tetragonal Ca4SnAs [P4/mmm] by r2SCAN → theoretical band gap 0.0 eV
monoclinic AuSBr [P2_1/c] by HSE06 → theoretical layer band gap 2.11 eV
Mg2SiO4 [Fd-3m] by PBEsol+U → theoretical widest gap near the Fermi level 5.014 eV, theoretical gap between filled and empty levels 5.014 eV; vs experiment: Mg2SiO4 (forsterite, Pnma): band gap 8.7 eV (300 K, normal-incidence specular reflectance)
tetragonal Hf2NiAg3 [P4mm] by PET-OMat-S (machine-learned potential) → shear modulus (Hill average) 40.95 GPa, Young's modulus (Hill average) 110.9 GPa, elastic constant C11 149.7 GPa, elastic constant C12 129.4 GPa, elastic constant C13 97.81 GPa, elastic constant C33 196.9 GPa
monoclinic TlMn3(BO3)4 [C2] by r2SCAN+U shifted to the HSE06 gap → refractive index at long wavelengths 2.10, electronic permittivity 4.41, refractive index at 589 nm 2.26, birefringence at long wavelengths 0.285, birefringence at 589 nm 0.325, onset of direct absorption at 1 per μm 2.37 eV
Li2PbHfF8 [I-4] by r2SCAN shifted to the HSE06 gap → onset of direct absorption at 1 per μm 7.38 eV, theoretical onset above band gap 0.07 eV, onset of direct absorption at 10 per μm 7.38 eV, direct absorption at 589 nm 0.00 per μm, efficiency of an ideal solar cell 0.5 μm thick by direct absorption 0.0 %
rhombohedral Ba3V2Se8 [R-3m], hole carriers by r2SCAN+SOC (remark: The undoped crystal's own electrons and holes change the coefficient by 10 μV/K or more up to 10¹⁸ per cm³ at 900 K, and the second set's often at heavier doping and lower temperature too. Those values hang on the gap, and on giving electrons and holes the same relaxation time. r2SCAN usually makes a gap too narrow. HSE06 gives these bands a gap of 1.50 eV) → highest power factor over relaxation time (300 K) 7.3 ×10¹⁰ W/(m K² s), highest power factor over relaxation time (600 K) 20 ×10¹⁰ W/(m K² s), highest power factor over relaxation time (900 K) 32 ×10¹⁰ W/(m K² s)
rhombohedral SiGe [R-3m] by HSE06 → theoretical smallest direct gap 1.244 eV
monoclinic SrLaNiTaO6 [Cm] by r2SCAN+U → electron density of states mass 6.5 m_e, effective density of conduction states at 300 K 4.2e+20 per cm³, distance to the next conduction band of its spin 0.01 eV, distance to the conduction bottom of the other spin 0.02 eV, hole mass 6.3 m_e, hole density of states mass 6.3 m_e
monoclinic Rh3Pd2Pt4 [C2/m] by r2SCAN → site moments (Pd) 0.45 μB
tetragonal La2Ni4AuAs3 [P-4m2] by r2SCAN → interband ε2 (0.5 eV) 60, interband ε2 (0.75 eV) 26, interband ε2 (1 eV) 25, interband ε2 (1.25 eV) 26, interband ε2 (1.5 eV) 20, interband ε2 (2 eV) 15
triclinic NiRh2F12 [P-1] by r2SCAN+U+rVV10 → electrons per atom (filled shells, Ni 3d) 8.1, band centre from the valence band top (filled shells, Ni 3d) -2.54 eV, electrons per atom (filled shells, Rh 4d) 6.3, band centre from the valence band top (filled shells, Rh 4d) -4.60 eV, electrons per atom (filled shells, F 2p) 5.5, band centre from the valence band top (filled shells, F 2p) -3.60 eV
orthorhombic Sr5Sn2P6 [Pbam] by r2SCAN+rVV10 → nearest neighbours (Sn–P) 2.49 Å, nearest neighbours (Sr–P) 3.03 Å
trigonal Sr5Ta4O15 [P-3m1] by HSE06 → electronic permittivity 4.00, refractive index 2.00, birefringence 0.087, reflectance below the gap 0.111, electronic polarisability 38.2 Å³ per formula unit
monoclinic Ag2Al2SeS3 [C2], N incorporated on the S sublattice, on the 2b lattice site at 0, 0.72, 0.5 by r2SCAN with HSE06 band edges → transition level above valence band (0/-1) 0.84 eV, transition level below conduction band (0/-1) 2.07 eV
trigonal AlSiTe3 [P-31m], conduction electrons by r2SCAN+SOC → Seebeck coefficient at 600 K (doping 1e+18 per cm³) -610 μV/K, Seebeck coefficient at 600 K (doping 1e+19 per cm³) -413 μV/K, Seebeck coefficient at 600 K (doping 1e+20 per cm³) -226 μV/K, Seebeck coefficient at 600 K (doping 1e+21 per cm³) -85 μV/K